Calculated properties

Within rigid-ion Morse (force field), hexagonal gadolinia is found to have a unit cell volume of 74.33 Å³ and a number of atoms in the cell of 5. Within PBEsol, tetragonal nickel(II) sulfide (space group P42/mmc) is found to have a unit cell volume (4 atoms) of 61.08 Å³ and a volume per atom of 15.27 Å³. Within MACE-MPA-0 (machine-learned potential), SrMg2Zn2 (space group C2/m) is found to have a unit cell volume (10 atoms) of 254.1 Å³. orthorhombic Ge3SiO8 (space group Pmmm) was studied in MACE-MPA-0 (machine-learned potential), where its unit cell volume equals 111.4 Å³ and its number of formula units Z equals 1. In3GaAs2Sb2 (space group Fmm2) was studied in r2SCAN, where its unit cell volume equals 965.6 Å³, its number of formula units Z equals 4 and its volume per atom equals 30.17 Å³. TaNb2Ge6 (space group C222) was studied in vdW-DF3-opt1, where its unit cell volume (18 atoms) equals 287.9 Å³ and its volume per atom equals 15.99 Å³. Within PBEsol, rhombohedral Hf3V2O10 (space group R-3m) is found to have a unit cell volume (hexagonal axes) of 440.1 Å³ and a number of formula units Z of 3. Within SevenNet-l3i5 (machine-learned potential), monoclinic Pb4HfSnSb2O13 (space group Cm) is found to have a unit cell volume of 621.7 Å³ and a number of atoms in the cell of 42. Within MS1, orthorhombic TiTaCo2Si2 (space group Amm2) is found to have a unit cell volume (12 atoms) of 155.0 Å³ and a volume per atom of 12.92 Å³. Li2TlAsS4 (space group I-42m) was studied in SCAN0, where its unit cell volume equals 357.6 Å³ and its number of formula units Z equals 2. monoclinic Pb2CuF6 (space group P21) was studied in r2SCAN, where its unit cell volume equals 286.4 Å³, its number of atoms in the cell equals 18 and its volume per atom equals 15.91 Å³. BaRhIrAs2 (space group I-4m2) was studied in r2SCAN, where its unit cell volume (10 atoms) equals 214.4 Å³. trigonal Ac2S2Te (space group P-3m1) was studied in PET-OMat-S (machine-learned potential), where its unit cell volume (Z = 1) equals 167.9 Å³ and its volume per atom equals 33.58 Å³. tetragonal Hf8Si8PS7 (space group P4mm) was studied in r2SCAN, where its unit cell volume (24 atoms) equals 399.6 Å³. tetragonal LaBi2 (space group P4/nmm) was studied in SevenNet-l3i5 (machine-learned potential) (remark: doubtful: it relaxed to a cell whose proportions differ from the given one's by over 8%), where its unit cell volume equals 205.1 Å³, its number of atoms in the cell equals 6 and its volume per atom equals 34.19 Å³. monoclinic Ba2BiTe4 (space group C2/m) was studied in r2SCAN+rVV10, where its unit cell volume (Z = 2) equals 518.8 Å³. Within PBE, rhombohedral K4ZnP2 (space group R-3m) is found to have a unit cell volume (hexagonal axes) of 734.0 Å³, a number of atoms in the cell of 21 and a volume per atom of 34.95 Å³. Within rev-vdW-DF2, GeS2 (space group Ibam) is found to have a unit cell volume of 310.1 Å³ and a number of formula units Z of 4. Within MACE-MPA-0 (machine-learned potential), hexagonal Sc3Cu4Si2 (space group P-62m) is found to have a unit cell volume of 140.5 Å³ and a number of formula units Z of 1. Within PET-OMat-S+D3(BJ) (machine-learned potential), cubic Hg4TeS3 (space group P-43m) is found to have a unit cell volume (8 atoms) of 225.2 Å³. orthorhombic Co2Pd (space group Pnma) was studied in r2SCAN, where its unit cell volume (Z = 4) equals 148.7 Å³. Within PBEsol, rhombohedral In3GaAl2P3Sb2As (space group R3) is found to have a unit cell volume (hexagonal axes, 36 atoms) of 933.0 Å³. hexagonal Rb3CrGe2O7 (space group P63/mmc) was studied in PBE+U, where its unit cell volume equals 416.0 Å³ and its number of atoms in the cell equals 26. Within r2SCAN, monoclinic BaLaBiZnO6 (space group Pc) is found to have a unit cell volume of 281.6 Å³ and a number of atoms in the cell of 20.